Simulation summary

NbMoF₈ [Cmmm], temperature: 300 / r2SCAN+U+rVV10 / share of the heat-carrying phonons' scattering that is by four-phonon collisions at 300 K by the Boltzmann equation in r2SCAN+U 18.4 % / free path beyond which half of the heat is carried at 300 K by the Boltzmann equation in r2SCAN+U 8.6 nm
Ca₂CuNi₂V₃O₁₂ [P2₁/c], temperature: 300 / r2SCAN+U / share of the heat-carrying phonons' scattering that is by four-phonon collisions at 300 K by the Boltzmann equation in r2SCAN+U 17.0 % / free path beyond which half of the heat is carried at 300 K by the Boltzmann equation in r2SCAN+U 11.9 nm
Mg4NiO5 [R-3m], temperature: 300 / r2SCAN+U / share of the heat-carrying phonons' scattering that is by four-phonon collisions at 300 K by the Boltzmann equation in r2SCAN+U 8.2 % / free path beyond which half of the heat is carried at 300 K by the Boltzmann equation in r2SCAN+U 18.0 nm
BaAg₂O₄ [I4₁/a] / r2SCAN+U / share of the heat-carrying phonons' scattering that is by four-phonon collisions at 300 K by the Boltzmann equation in r2SCAN+U 4.4 %